{"compound": "Mg3Pt4Cu", "space_group": "P4/mmm", "method": "r²SCAN", "colour CIELAB (L*)": 81, "colour CIELAB (a*)": -1, "colour CIELAB (b*)": 1, "colour CIELAB (C*)": 1}
{"compound": "TbBe13", "space_group": "Fm-3c", "method": "r²SCAN", "colour CIELAB (L*)": 74, "colour CIELAB (a*)": 0.00, "colour CIELAB (b*)": 4, "colour CIELAB (C*)": 4}
{"compound": "Pt2CuZn6", "space_group": "C2/m", "method": "r²SCAN", "colour CIELAB (L*)": 83, "colour CIELAB (a*)": 1, "colour CIELAB (b*)": 5, "colour CIELAB (C*)": 5}
{"compound": "MnU2N3", "space_group": "Immm", "method": "r²SCAN", "colour CIELAB (L*)": 67, "colour CIELAB (a*)": -1, "colour CIELAB (b*)": 4, "colour CIELAB (C*)": 4}